DFT results

Formula, Symmetry, Case, Theory, Remark, Result
BK₂LiO₃, "C2, monoclinic", -, r2SCAN, -, main component Vzz of the EFG tensor at Li 0.28 ×10²¹ V/m²; (Vxx − Vyy)/Vzz at the Li site 0.32; size of the Li NMR quadrupolar coupling CQ 0.268 MHz; highest pure quadrupole resonance frequency of lithium 0.136 MHz; main component Vzz of the EFG tensor at B 2.59 ×10²¹ V/m²; (Vxx − Vyy)/Vzz at the B site 0.16
tungsten aluminum germanide (WAl₆Ge), "Pm3̄, cubic", -, r2SCAN, "metallic, and in good metals electrons carry most of the heat", ratio of bulk to shear moduli (K/G) 1.25; P-wave velocity VP 6.82 km/s; transverse speed of sound 4.24 km/s; mean sound velocity vm 4.67 km/s; ΘD 557 K; minimum lattice thermal conductivity 1.4 W m⁻¹ K⁻¹
strontium bismuth tantalum oxide (Sr₂BiTaO₆), "Fm3̄m, cubic", -, PET-OMat-S (machine-learned potential), -, atomic volume 16 A^3/atom
RbTmP4O12, P21/c, Rb vacancy, r2SCAN with HSE06 band edges, further charges may be stable, emission FWHM at 300 K for electron capture in charge state 0 0.89 eV
BaSrAl4O8, P-31m, -, LDA, -, me* 0.40 m₀
magnesium cobalt aluminum oxide (Mg₃₀CoAlO₃₂), "P4/mmm, tetragonal", -, r2SCAN+U, -, mean atoms-in-molecules (AIM) charge on Mg 1.74 e; mean atoms-in-molecules (AIM) charge on Co 0.68 e; mean atoms-in-molecules (AIM) charge on Al 2.57 e; mean atoms-in-molecules (AIM) charge on O -1.74 e
manganese palladium arsenide (MnPd₂As), "Fm3̄m, cubic", -, r2SCAN, -, μ0M 0.84 T; spin polarization ratio at the Fermi level -5 %
lutetium nickel boride (Lu₃Ni₇B₂), "P6₃/mmc, hexagonal", -, r2SCAN, -, absorption cross section per unit volume of a small sphere in water from 400 to 700 nm 17 μm²/μm³; absorption cross section per unit volume of a small sphere in water from 700 to 1350 nm 4.2 μm²/μm³
As₂BaCoO₈, "R3̄, rhombohedral", -, r2SCAN+U, -, TCW -13 K
Cu2S, P43212, Cr on Cu's site, r2SCAN with HSE06 band edges, -, charge-state transition level (+1/0) referenced to the VBM 0.96 eV; charge-state transition level (+1/0) under the CBM 0.78 eV
silver tantalum fluoride (AgTaF₆), "P4₂/mcm, tetragonal", holes in the valence band, HSE06+SOC, "The holes are so heavy that they may hop rather than move in bands, which the calculation assumes", peak τ-scaled power factor σS²/τ at 300 K 11 ×10¹⁰ W/(m K² s); peak τ-scaled power factor σS²/τ at 600 K 8.9 ×10¹⁰ W/(m K² s); peak τ-scaled power factor σS²/τ at 900 K 7.1 ×10¹⁰ W/(m K² s)
ordered In₁.₅Ga₀.₅BP₃, "P3m1, trigonal", on the lattice of In3GaB2As6, r2SCAN, -, lowest q = 0 optical phonon frequency ν_opt (minus sign if imaginary) 41.70 cm⁻¹
yttrium carbide (Y₂C), "Fd3̄m, cubic", -, r2SCAN, -, CIELAB lightness L* 70; CIELAB a* -9; CIELAB b* 15; C* 18
Mn₂Al₃ intermetallic, "P4₁32, cubic", dilute solid solution of gold, r2SCAN, it replaces Al, solution energy referenced to the solute chemical potential at saturation 0.62 eV; solute relaxation volume 3.8 Å³ per solute atom
strontium indium aluminum oxide (Sr₂InAlO₅), "Cmc2₁, orthorhombic", -, r2SCAN, -, high-frequency dielectric constant 3.54; ionic permittivity 7.70; n 1.88; linear birefringence 0.064; R (below Eg) 0.094; electronic polarizability αe 13.6 Å³ per formula unit
barium zinc americium oxide (Ba₂ZnAmO₆), "Fm3̄m, cubic", -, HSE06, -, computed electronic band gap 2.3 eV